Calculations on ZnLiCsSe2 (I-4m2) with GGA-PBEsol yield an elastic-constant Debye temperature TD of 226.9 K. Calculations on D022 vanadium trialuminide (I4/mmm) with GGA-PBEsol yield an elastic-constant Debye temperature TD of 707.6 K.